1. RaBaHf2O6 (P63/mmc): r2SCAN meta-GGA unit-cell volume 317.6 Å³, number of formula units Z 2
2. orthorhombic cobalt(II) orthosilicate (Pnma): r2SCAN+U unit cell volume 296.8 Å³, number of formula units Z 4
3. Ge7Sn (P3m1): MACE-MPA-0 (machine-learned potential) unit cell volume (8 atoms) 199.0 Å³, volume per atom 24.87 Å³
4. monoclinic Fe2MnO8Ta2 (C2/c): PBE+U conventional cell volume (Z = 4) 629.7 Å³, volume per atom 12.11 Å³
5. monoclinic tetraarsenic pentasulfide (P21): r2SCAN+D3(BJ)-ATM unit-cell volume (18 atoms) 472.9 Å³, volume per atom 26.27 Å³
6. Cu3NiO6 (Ibca): r2SCAN+U unit cell volume (Z = 8) 776.0 Å³
7. monoclinic Mg2MoSe8W (P2): GGA-PBEsol unit cell volume (12 atoms) 275.4 Å³, volume per atom 22.95 Å³
8. ScZrTe2 (P63/mmc): r2SCAN meta-GGA unit cell volume 197.8 Å³, number of formula units Z 2, volume per atom 24.72 Å³
9. trigonal BIn3N3P (P3m1): rSCAN unit cell volume 118.4 Å³, number of atoms in the cell 8
10. monoclinic Au2I2P3Te (Pm): GGA-PBEsol unit cell volume (8 atoms) 201.0 Å³
11. monoclinic AlMo4W (C2/m): SevenNet-0 (machine-learned potential) cell volume V 190.6 Å³, number of formula units Z 2, volume per atom 15.88 Å³
12. epsilon-tantalum mononitride (P-62m): vdW-DF-cx unit-cell volume (Z = 3) 67.94 Å³
13. Hg4SSe3 (Pmmm): GGA-PBEsol unit cell volume 177.3 Å³, number of formula units Z 1
14. monoclinic LiO6Ti3 (C2/m): r2SCAN meta-GGA unit cell volume 417.6 Å³, number of formula units Z 4
15. monoclinic zirconium trichloride (P21/m): r2SCAN+D4 volume of the conventional unit cell 397.9 Å³, number of formula units Z 4, volume per atom 24.87 Å³
16. triclinic Mg2O3Se2Zn3 (P1): HSE06 hybrid DFT volume of the unit cell 158.2 Å³, number of formula units Z 1, volume per atom 15.82 Å³
17. CaMgAg2Ga2 (P-3m1): r2SCAN meta-GGA cell volume (6 atoms) 123.1 Å³
18. monoclinic As3Ga5P2 (Cm): GGA-PBEsol unit cell volume 431.8 Å³, number of formula units Z 2, volume per atom 21.59 Å³
19. tetragonal CsCuF4 (P4/mmm): HSE06 hybrid DFT cell volume (6 atoms) 96.90 Å³
20. hexagonal Cl8Cs3Re (P63mc): r2SCAN+rVV10 unit cell volume 763.0 Å³, number of atoms in the cell 24
21. orthorhombic B4IrYb (Cmmm): r2SCAN meta-GGA cell volume (Z = 4) 240.5 Å³
22. CsCl-type MoTa: GGA-PBE volume of the unit cell 33.74 Å³, number of formula units Z 1, volume per atom 16.87 Å³
23. tetragonal Nb4Sb2Si (I4/mcm): r2SCAN+rVV10 conventional cell volume (28 atoms) 532.0 Å³
24. orthorhombic scandium tantalate (Cmc21): GGA-PBE volume of the conventional unit cell (Z = 4) 314.3 Å³, volume per atom 13.10 Å³
25. orthorhombic Cs2HfO3 (Cmc21): r2SCAN meta-GGA volume of the conventional unit cell (24 atoms) 619.7 Å³, volume per atom 25.82 Å³
26. monoclinic Co2F10MgZn (C2): r2SCAN meta-GGA conventional cell volume 334.7 Å³, number of atoms in the cell 28
27. cubic Na8O3Se (Pm-3m): PET-OMAD-S (machine-learned potential) unit-cell volume 204.5 Å³, number of formula units Z 1
28. CoNbSe4 (Pmn21): r2SCAN+rVV10 cell volume 497.0 Å³, number of atoms in the cell 24, volume per atom 20.71 Å³
29. monoclinic NiO6Sr2U (C2/m): r2SCAN+U unit cell volume (Z = 2) 272.4 Å³
30. triclinic C12H17NOZn (P-1): r2SCAN+rVV10 cell volume 557.4 Å³, number of formula units Z 2
31. Hf2MoAg (P4/mmm): HSE06 hybrid DFT unit-cell volume 77.09 Å³, number of atoms in the cell 4, volume per atom 19.27 Å³
32. Ba3CaP4As4 (Cm): BEEF-vdW conventional cell volume 649.4 Å³, number of atoms in the cell 24